Calculated properties

At the DFT-PBEsol level, Zr<sub>5</sub>Tl (Amm2) shows a unit cell volume (12 atoms) of 267.5 Å³.
According to SCAN, phenacite (beryllium silicate) has a conventional cell volume (hexagonal axes, 126 atoms) of 1104 Å³.
According to optB86b-vdW, Hf2ReMn3 (R-3m) has a conventional cell volume (hexagonal axes, Z = 3) of 265.1 Å³.
According to MACE-MPA-0 (machine-learned potential), MnCo<sub>5</sub>Ga<sub>4</sub> (P4/mmm) has a unit cell volume (Z = 1) of 119.5 Å³.